Q: What does PET-MAD-S 1.6 (machine-learned potential) give for B2 LiAu?
A: The unit cell volume is 29.99 Å³, the number of formula units Z is 1 and the volume per atom is 15.00 Å³.

Task: estimate the DFT (r2SCAN) result for ScAl3AsS3 (space group Immm).
Answer: unit cell volume 288.8 Å³, number of formula units Z 2 and volume per atom 18.05 Å³

Q: What does DFT (r2SCAN) give for YTa3N6 (space group P21/m)?
A: The unit cell volume (20 atoms) is 221.2 Å³.

Q: What does MACE-MPA-0+D3(BJ) (machine-learned potential) give for GaAlP2 (space group P3m1)?
A: The unit cell volume is 81.39 Å³ and the number of atoms in the cell is 4.

Q: What does DFT (r2SCAN) give for Sc5Si2Bi2 (space group Cmce)?
A: The unit cell volume is 802.4 Å³ and the number of atoms in the cell is 36.

Task: estimate the r²SCAN+rVV10 result for eulytine (Bi4Si3O12).
Answer: unit cell volume 1075 Å³ and number of formula units Z 4

Q: What does DFT (r2SCAN) give for CsLiCl2 (space group P4/nmm, #129)?
A: The unit cell volume is 227.4 Å³, the number of formula units Z is 2 and the volume per atom is 28.43 Å³.

Q: What does DFT-PBE give for HfZr2GeO8 (space group P-4m2)?
A: The unit cell volume is 134.6 Å³ and the number of atoms in the cell is 12.

Task: estimate the DFT (r2SCAN) result for La2Pt2AsP (space group P-3m1, #164).
Answer: unit cell volume (12 atoms) 262.7 Å³

Task: estimate the PBE0 result for RbAgF4 (space group I4/mcm, #140).
Answer: unit cell volume 463.9 Å³ and number of formula units Z 4

Task: estimate the DFT (r2SCAN) result for MgCN2 (space group R-3m, #166).
Answer: unit cell volume (hexagonal axes) 129.7 Å³ and number of formula units Z 3

Task: estimate the WC result for rock salt InN (space group Fm-3m, #225).
Answer: unit cell volume (Z = 4) 100.5 Å³

Task: estimate the DFT (LDA) result for Cd2Sn2AsBiSb2 (space group C2, #5).
Answer: unit cell volume 515.3 Å³ and number of atoms in the cell 16

Task: estimate the MACE-MPA-0 (machine-learned potential) result for V6OsGe (space group Pm-3, #200).
Answer: unit cell volume 106.9 Å³ and number of atoms in the cell 8

Q: What does DFT (r2SCAN) give for Au5In (space group P2/m, #10)?
A: The unit cell volume (Z = 1) is 108.6 Å³.

Q: What does DFT (r2SCAN) give for Au3AsTe4 (space group I-42m, #121)?
A: The unit cell volume is 490.7 Å³, the number of formula units Z is 2 and the volume per atom is 30.67 Å³.

Task: estimate the vdW-DF3-opt1 result for Rb2Na2ZrS3Se (space group P1, #1).
Answer: unit cell volume (9 atoms) 303.4 Å³ and volume per atom 33.71 Å³

Q: What does MS-B86bl give for CaCdAsH (space group P6_3mc, #186)?
A: The unit cell volume (8 atoms) is 166.5 Å³.

Task: estimate the DFT-PBEsol result for Cu3S2Se (space group P-4m2, #115).
Answer: unit cell volume 214.9 Å³ and number of atoms in the cell 12

Q: What does DFT-PBEsol give for Pb2HgS2Se (space group P-3m1, #164)?
A: The unit cell volume (6 atoms) is 147.5 Å³ and the volume per atom is 24.58 Å³.

Q: What does r²SCAN+rVV10 give for Cd4Te6O13Cl6 (space group P-1, #2)?
A: The unit cell volume (58 atoms) is 1009 Å³.

Task: estimate the r²SCAN+D3(BJ) result for VO2 (space group P6_3mc, #186).
Answer: unit cell volume (Z = 2) 64.24 Å³

Q: What does HSE06+D3 give for Ba2Ca2Cu2Ga2O6SeS (space group Pmma, #51)?
A: The unit cell volume (Z = 2) is 473.6 Å³.

Q: What does DFT-PBEsol give for NiAl2 (space group I4/mmm, #139)?
A: The unit cell volume (6 atoms) is 78.83 Å³ and the volume per atom is 13.14 Å³.

Q: What does DFT (r2SCAN) give for NiOs9Cu6Zn2H2 (space group P3m1, #156)?
A: The unit cell volume (Z = 1) is 243.2 Å³.

Q: What does DFT-PBE give for PdSn4 (space group Ccce, #68)?
A: The unit cell volume is 496.5 Å³, the number of atoms in the cell is 20 and the volume per atom is 24.83 Å³.

Task: estimate the r²SCAN+rVV10 result for Cs3CuWS5 (space group Pnma, #62).
Answer: unit cell volume (40 atoms) 1337 Å³

Task: estimate the HSE06+D3 result for chalcopyrite CuGaTe2.
Answer: unit cell volume 419.8 Å³ and number of formula units Z 4

Task: estimate the PET-OMAD-S+D3(BJ) (machine-learned potential) result for ScAs3Se6 (space group R3m, #160).
Answer: unit cell volume (hexagonal axes) 641.9 Å³ and number of formula units Z 3

Task: estimate the SOGGA result for BaSrLa2Zn4Si4 (space group C2/m, #12).
Answer: unit cell volume 549.5 Å³ and number of formula units Z 2

Q: What does r²SCAN+rVV10 give for NaInI4 (space group I-4, #82)?
A: The unit cell volume (Z = 2) is 540.4 Å³.

Q: What does DFT-PBEsol give for YScCu2Ga2 (space group P-3m1)?
A: The unit cell volume is 104.0 Å³, the number of formula units Z is 1 and the volume per atom is 17.33 Å³.